Simulation summary

According to DFT-HSE06, monoclinic Pb₂VBr₆ (space group C2/m) (remark: another spin order may be lower) has a total spin moment of 3.00 μB/formula unit.